Simulation summary

Compound	Space group	Case	Method	Remark	Surface formation energy [J m-2]
IrSbAs (001) surface	No. 14	film thickness 14.7 Å	DFT-LDA	doubtful: it includes the strain energy of another functional's geometry	1.37
PH4Br (201) surface	No. 129	-	r2SCAN+rVV10	-	0.35
Cu4Si	P213	(201) surface	r²SCAN	-	1.58
Ca2BiF	P4/nmm	(110) surface	r2SCAN+rVV10	-	0.65